Cs3PaNp2S6 [C2/m] by r2SCAN+rVV10 => conventional cell volume 715.7 Å³, number of formula units Z 2
Fe$_{3}$Zn$_{3}$As$_{4}$ [Pmc2$_{1}$] by r2SCAN+rVV10 => unit cell volume (20 atoms) 335.2 Å³, volume per atom 16.76 Å³
FeTiTe$_{3}$ [P2$_{1}$/m] by r2SCAN+rVV10 => unit-cell volume (10 atoms) 270.9 Å³
chalcopyrite AgGaS2 [I-42d] by HSE06 => unit cell volume (16 atoms) 347.6 Å³
2H-BaNiO3 [P63/mmc, no. 194] by MACE-MPA-0 (machine-learned potential) => cell volume 136.7 Å³, number of formula units Z 2
WMo2C3 [P-6m2] by PET-MAD-S 1.6 (machine-learned potential) => unit cell volume 62.75 Å³, number of formula units Z 1
Ba$_{5}$SSe$_{4}$ [Immm] by LDA => unit cell volume 669.3 Å³, number of atoms in the cell 20, volume per atom 33.46 Å³
YAlO$_{3}$ [Pmc2$_{1}$] by PBEsol => unit cell volume (Z = 2) 108.5 Å³, volume per atom 10.85 Å³
Pd$_{2}$NiSn [Fm$\bar{3}$m] by r2SCAN => unit cell volume (Z = 4) 240.6 Å³
TaWO$_{5}$ [C2/c] by r2SCAN+U => cell volume V (28 atoms) 340.5 Å³, volume per atom 12.16 Å³
Ti$_{3}$N$_{4}$ [C2/m] by r2SCAN => volume of the unit cell 149.3 Å³, number of atoms in the cell 14
Sc$_{7}$GaN$_{8}$ [P4/mmm] by PBE0 => unit cell volume (16 atoms) 177.6 Å³
NaZnN [F-43m] by MACE-MPA-0 (machine-learned potential) => volume of the conventional unit cell (12 atoms) 154.6 Å³
Ba2PbTeO6 [C2/m] by HSE06 => unit cell volume 323.8 Å³, number of atoms in the cell 20, volume per atom 16.19 Å³
FeClF [P2$_{1}$] by r2SCAN+U => unit cell volume 97.68 Å³, number of formula units Z 2
LiSH [Ama2] by PBEsol+D3(BJ) (remark: doubtful: it relaxed to a cell whose proportions differ from the given one's by over 8%) => volume of the conventional unit cell (12 atoms) 173.1 Å³, volume per atom 14.42 Å³
InGaAsP [Pmm2] by PBE => unit cell volume 100.1 Å³, number of atoms in the cell 4
Ca$_{3}$Mg$_{5}$F$_{16}$ [C2/c] by r2SCAN+rVV10 => unit cell volume (96 atoms) 1118 Å³
YScGa$_{2}$N$_{4}$ [Cm] by PBE => volume of the unit cell 189.7 Å³, number of atoms in the cell 16
Rb2LiSb [Cmcm] by r2SCAN+rVV10 => unit-cell volume (Z = 4) 618.2 Å³
In$_{2}$Ga$_{2}$P$_{2}$SbAs [P2] by r2SCAN+rVV10 => unit cell volume 202.9 Å³, number of atoms in the cell 8
ZrS$_{2}$ [P4$_{2}$/nmc] by LDA => unit cell volume (6 atoms) 118.4 Å³
Pb2CdTeO6 [C2/c] by r2SCAN+rVV10 => volume of the unit cell (Z = 4) 556.8 Å³
WFe2Ni [I4/mmm] by PET-OMat-S (machine-learned potential) => conventional cell volume 97.39 Å³, number of formula units Z 2
B2 NiAl by HISS => unit cell volume 23.19 Å³, number of formula units Z 1, volume per atom 11.60 Å³
Na$_{3}$SbO$_{4}$ [P2/c] by MACE-MPA-0+D3(BJ) (machine-learned potential) => cell volume 195.7 Å³, number of formula units Z 2
Sc$_{3}$Ir$_{2}$Zn [P4/mmm] by r2SCAN => cell volume 103.0 Å³, number of formula units Z 1
CoRu$_{2}$Al$_{3}$ [P$\bar{3}$m1] by PBEsol => conventional cell volume 75.66 Å³, number of formula units Z 1
Pb$_{4}$GeSeTe$_{4}$ [R3m] by MACE-MPA-0 (machine-learned potential) => unit cell volume (hexagonal axes, 30 atoms) 985.6 Å³
Zn$_{2}$FeAlTi$_{2}$(PO$_{4}$)$_{6}$ [R3] by r2SCAN+U => cell volume V (hexagonal axes) 1277 Å³, number of atoms in the cell 108
Cd$_{4}$As$_{2}$I$_{3}$ [Pa$\bar{3}$] by PBE => unit-cell volume 2349 Å³, number of formula units Z 8
ThFePN [P4/nmm] by r2SCAN => volume of the conventional unit cell (Z = 2) 136.4 Å³